| formula | symmetry | case | theory | remark | result | expt. |
|---|---|---|---|---|---|---|
| alpha-Dy2S3 | - | at 600 K | DFT (r2SCAN) | - | median phonon group velocity (heat-carrying modes, κ_max direction) 1.6 km/s; median phonon lifetime (heat-carrying modes, κ_max direction) 3.2 ps | - |
| CdAlCl4 | P-1 | - | hybrid DFT (HSE06) | - | computed electronic band gap of a single layer 4.04 eV | - |
| amorphous Ge31Se44Te25 | - | - | r²SCAN+rVV10 | a learned potential made the glass | volumetric mass density 4.651 g/cm^3; Young modulus 17.823 GPa; average number of nearest neighbors per atom 2.633; mean nearest-neighbour bond distance 2.482 Å; per-atom formation energy -0.102 eV/atom | - |
| CaMnO2 | P4/mmm | spins parallel | DFT (PBEsol) | - | volume per atom 11.6 Å³ per atom | - |
| KLaO2 | R-3m | hole carriers | r²SCAN + SOC | - | absolute Seebeck coefficient S(T = 900 K) at doping level N = 1e+18 cm⁻³ 876 μV/K; absolute Seebeck coefficient S(T = 900 K) at doping level N = 1e+19 cm⁻³ 677 μV/K; absolute Seebeck coefficient S(T = 900 K) at doping level N = 1e+20 cm⁻³ 479 μV/K; absolute Seebeck coefficient S(T = 900 K) at doping level N = 1e+21 cm⁻³ 284 μV/K | - |
| ZnAlBO4 | I-4 | -1.6% biaxial strain in the (001) plane | HSE06+BSE | - | lowest direct exciton binding energy 0.601 eV; lowest bright exciton energy 5.924 eV; refractive index at λ = 589 nm from the Bethe–Salpeter equation 1.773 | - |
| NiAu3As8 | R-3 | neutral vacancy on the As sublattice (next to 1 As, 2 Au and 1 Ni), 24-atom cell | optB88-vdW | - | average DOS within approximately ±0.4 eV of the Fermi level 0.429 states/eV per atom | - |
| YTiGe | I4/mmm | - | BEEF-vdW | - | magnetization M 0.55 μB per atom | - |
| Mg4ZrPd5 | P4/mmm | - | DFT (r2SCAN) | - | V_zz at the Zr nucleus -4.04 ×10²¹ V/m²; η_Q(Zr) 0.00; unsigned quadrupole coupling constant (QCC) of Zr 17.2 MHz; maximum zirconium nuclear quadrupole resonance (NQR) frequency 5.16 MHz | - |
| monoclinic HfO2 | - | - | r²SCAN+rVV10 | - | formation energy from the elements -3.86 eV/atom | formation enthalpy -1113 kJ/mol (monoclinic, 298 K) |
| K2Pb(SO4)2 | R-3m | - | DFT (r2SCAN) | - | average on-site harmonic force constant for potassium 45 N/m; average on-site harmonic force constant for lead 68 N/m; average on-site harmonic force constant for sulfur 1192 N/m; average on-site harmonic force constant for oxygen 339 N/m | - |
| CoPbO6At | P312 | - | DFT (PBEsol) | - | computed maximum bandgap in the neighbourhood of the Fermi energy 0.364 eV; computed E_LUMO − E_HOMO 0.000 eV | - |
| ScFe3B2 | P6/mmm | - | DFT (r2SCAN) | - | magnetization M 0.78 μB per atom | - |
| FeC6N2H4Br2 | Pmc2_1 | - | r²SCAN+rVV10 | - | m_e* 3.70 mₑ | - |
| Rb2CrSnBr6 | I4/mmm | 119Sn Mössbauer spectrum | r²SCAN+rVV10 | - | δ(Sn) relative to CaSnO3 or SnO2 3.96 mm/s; tin quadrupole splitting Δ -0.28 mm/s; V_zz at the Sn nucleus 3.37 ×10²¹ V/m²; η_Q(Sn) 0.00 | - |
| Ta3Ga2 | P4/mbm | holes | r²SCAN + SOC | The undoped crystal's own electrons and holes change the coefficient by 10 μV/K or more up to 10²¹ per cm³ at 300 K, up to 10²¹ at 600 K and up to 10²¹ at 900 K, and the second set's often at heavier doping and lower temperature too. Those values hang on the overlap, and on giving electrons and holes the same relaxation time. HSE06 gives these bands no gap | largest ratio of power factor to scattering time at room temperature 1.9 ×10¹⁰ W/(m K² s); largest ratio of power factor to scattering time at 600 K 7.8 ×10¹⁰ W/(m K² s); largest ratio of power factor to scattering time at 900 K 16 ×10¹⁰ W/(m K² s) | - |
| ordered ZnSiAs0.5P1.5 | C2 | substitutional O on the As site | r²SCAN with HSE06 band edges | - | charge-state transition level (+1/-1) referenced to the VBM 1.47 eV; charge-state transition level (+1/-1) under the CBM 0.43 eV | - |
| ordered Ga0.75Al0.25P0.25Sb0.75 | Cm | +2% biaxial strain in the (010) plane, other dimensions held | DFT (r2SCAN) | - | minimum optical phonon frequency ω_min at the Γ point (imaginary modes negative) 54.36 cm⁻¹ | - |
| Ti6GaN | R-3 | - | DFT (r2SCAN) | - | V_zz at the Ti nucleus -3.86 ×10²¹ V/m²; η_Q(Ti) 0.55; unsigned quadrupole coupling constant (QCC) of Ti 23.1 MHz; maximum titanium nuclear quadrupole resonance (NQR) frequency 4.79 MHz; V_zz at the Ga nucleus 3.14 ×10²¹ V/m²; η_Q(Ga) 0.00 | - |
| Ca2NiSi2 | C2/m | - | DFT (r2SCAN) | - | optical dielectric constant (real part, 633 nm) 5.2; Im(ε) at 633 nm 14 | - |
| amorphous La18.18Si18.18O63.64 | - | C interstitial, mean over sites | hybrid DFT (HSE06) | this method failed its lab check; a learned potential made the glass | charge-state transition level (+2/-2) referenced to the VBM 3.61 eV; charge-state transition level (+2/-2) under the CBM 2.22 eV | - |
| Mg2Pd3Si | R-3m | - | DFT (r2SCAN) | - | ρ_calc 6.862 g/cm^3; average distance from each atom to its closest neighbor 2.563 Å; a-axis length 5.428 Å; unit cell dimension c 11.27 Å; mean Pd-site bond distance (CN = 12) 2.802 Å | - |
| Cs4AuI3 | Cmmm | - | r²SCAN+rVV10 | - | hole mass parallel to the c-axis 3.7 mₑ; hole effective mass along [010] 5.7 mₑ; a-axis hole mass m_h,a 11 mₑ | - |
| Ba7Mn(BO3)6 | R-3 | - | r²SCAN+U | - | effective valence band density of states (300 K) 9.1e+20 cm^-3; separation of the two highest valence bands in the VBM spin channel 0.00 eV; depth of the opposite-spin valence-band top below the VBM 0.02 eV | - |
| Mn4Al3Si | P4/mmm | - | DFT (PBEsol) | - | minimum optical phonon frequency ω_min at the Γ point (imaginary modes negative) 126.5 cm⁻¹ | - |
| Ga3Al3N5P | Pmm2 | -1.5% uniaxial strain along [010] | DFT (r2SCAN) | - | ΔE vs. the undeformed cell 2.116 meV/atom; longitudinal stress in uniaxial tension (+) or compression (−) -3.648 GPa | - |
| NiMnO3 | Pnna | - | r²SCAN+U | - | elastic shear modulus 83 GPa; Young modulus 210 GPa | - |
| MgScNi(001) surface | Cmcm | 9.4 Å film | hybrid DFT (HSE06) | - | computed band gap 0.00 eV | - |
| V2WSi6 | C222 | - | hybrid DFT (HSE06) | - | average DOS within approximately ±0.2 eV of the Fermi level 0.252 states/eV per atom; shear modulus (VRH average) 178.0 GPa; VRH Young's modulus 417.8 GPa; ν_VRH 0.174; v_L (polycrystal) 8.270 km/s; aggregate shear-wave velocity V_S 5.196 km/s | - |
| Y3Ga4Si2 | C2/m | - | DFT (r2SCAN) | - | average Bader volume per Y atom 16.5 Å3; average Bader volume per Ga atom 21.0 Å3; average Bader volume per Si atom 23.1 Å3 | - |
| K4BeO3 | P-1 | - | DFT (r2SCAN) | - | energy above hull (E_hull) 0.0 meV/atom; cohesive energy E_c 3.68 eV/atom; ρ_calc 2.51 g/cm^3 | - |
| BaAl4Se7 | Pmn2_1 | - | r²SCAN+rVV10 shifted to the HSE06 gap | - | real part of the refractive index for E ∥ a at 589 nm 2.49; b-axis refractive index at 589 nm 2.46; index of refraction along c at a wavelength of 589 nm 2.45 | - |